{"formula": "CuInSn2P4", "sg": "I-4, tetragonal", "xc": "r2SCAN", "total magnetic moment [μB/formula unit]": 0.00}
{"formula": "scheelite-type YVO4", "xc": "r2SCAN", "total magnetic moment [μB/formula unit]": 0.00}